Compound; Space group; Theory; Result
Th₂GeSe; R3̄m, No. 166; r2SCAN+rVV10; "unscreened intraband plasma energy 4.70 eV; lowest unscreened intraband plasma energy over electric-field directions 4.51 eV; lowest plasmon excitation energy 13.71 eV; fraction of incident sunlight absorbed by an opaque specimen 52 %; VLT (10 nm film) 46 %; width of the hyperbolic frequency range 0.00 eV"
La-Au-Ga compound La₆AuGa; I4/mmm, No. 139; DFT (r2SCAN); "unscreened intraband plasma energy 3.06 eV; lowest unscreened intraband plasma energy over electric-field directions 2.71 eV; lowest plasmon excitation energy 9.92 eV; −Re(ε)/Im(ε) at a wavelength of 633 nm 0.53; fraction of incident sunlight absorbed by an opaque specimen 31 %; VLT (10 nm film) 18 %"
manganese iron tin nitride Mn₂FeSnN; P4/mmm, No. 123; DFT (r2SCAN); "unscreened intraband plasma energy 3.70 eV; lowest plasmon excitation energy 15.17 eV; fraction of incident sunlight absorbed by an opaque specimen 45 %; VLT (10 nm film) 27 %; mean imaginary dielectric constant ε₂ due to interband transitions at wavelengths of 800 to 2500 nm 30"
Ca-Mg-Cu compound Ca₈Mg₂Cu; C2/m, No. 12; DFT (r2SCAN); "unscreened intraband plasma energy 3.22 eV; lowest unscreened intraband plasma energy over electric-field directions 3.12 eV; lowest plasmon excitation energy 9.23 eV; −Re(ε)/Im(ε) at a wavelength of 633 nm 1.5; fraction of incident sunlight absorbed by an opaque specimen 28 %; VLT (10 nm film) 59 %"
Y-Zn-Al compound Y₂Zn₅Al; Cmcm, No. 63; DFT (r2SCAN); "unscreened intraband plasma energy 3.27 eV; lowest unscreened intraband plasma energy over electric-field directions 2.52 eV; lowest plasmon excitation energy 13.41 eV; −Re(ε)/Im(ε) at a wavelength of 633 nm 0.43; fraction of incident sunlight absorbed by an opaque specimen 39 %; VLT (10 nm film) 32 %"
MgFePt2; P4/mmm; DFT (r2SCAN); "unscreened intraband plasma energy 2.29 eV; −Re(ε)/Im(ε) at a wavelength of 633 nm 0.02; fraction of incident sunlight absorbed by an opaque specimen 37 %; VLT (10 nm film) 13 %; width of the hyperbolic frequency range 0.00 eV; mean imaginary dielectric constant ε₂ due to interband transitions at wavelengths of 800 to 2500 nm 46"
Y-Pd-Zn compound YPdZn₄; Cmcm, No. 63; DFT (r2SCAN); "unscreened intraband plasma energy 4.97 eV; lowest unscreened intraband plasma energy over electric-field directions 4.18 eV; lowest plasmon excitation energy 12.99 eV; −Re(ε)/Im(ε) at a wavelength of 633 nm 1.1; fraction of incident sunlight absorbed by an opaque specimen 27 %; VLT (10 nm film) 31 %"
palladium platinum germanide Pd₃Pt₃Ge₂; Pmmm, No. 47; DFT (r2SCAN); "unscreened intraband plasma energy 2.35 eV; lowest unscreened intraband plasma energy over electric-field directions 2.24 eV; lowest plasmon excitation energy 14.99 eV; fraction of incident sunlight absorbed by an opaque specimen 40 %; VLT (10 nm film) 9 %; width of the hyperbolic frequency range 0.00 eV"
Mg2Pt9Sn; P4/mmm; DFT (r2SCAN); "unscreened intraband plasma energy 4.33 eV; lowest unscreened intraband plasma energy over electric-field directions 3.42 eV; lowest plasmon excitation energy 19.39 eV; fraction of incident sunlight absorbed by an opaque specimen 37 %; VLT (10 nm film) 12 %; width of the hyperbolic frequency range 0.00 eV"
hafnium iron phosphide HfFe₂P₂; I4/mmm, No. 139; DFT (r2SCAN); "unscreened intraband plasma energy 4.26 eV; lowest unscreened intraband plasma energy over electric-field directions 3.79 eV; lowest plasmon excitation energy 22.19 eV; fraction of incident sunlight absorbed by an opaque specimen 48 %; VLT (10 nm film) 31 %; width of the hyperbolic frequency range 0.00 eV"
Mg3BiN; C2/m; DFT (r2SCAN); "unscreened intraband plasma energy 4.94 eV; lowest unscreened intraband plasma energy over electric-field directions 1.91 eV; lowest plasmon excitation energy 11.84 eV; −Re(ε)/Im(ε) at a wavelength of 633 nm 0.17; fraction of incident sunlight absorbed by an opaque specimen 45 %"
A15 Mo₃Al; -; DFT (r2SCAN); "unscreened intraband plasma energy 4.22 eV; lowest plasmon excitation energy 22.15 eV; fraction of incident sunlight absorbed by an opaque specimen 38 %; VLT (10 nm film) 14 %; mean imaginary dielectric constant ε₂ due to interband transitions at wavelengths of 800 to 2500 nm 55"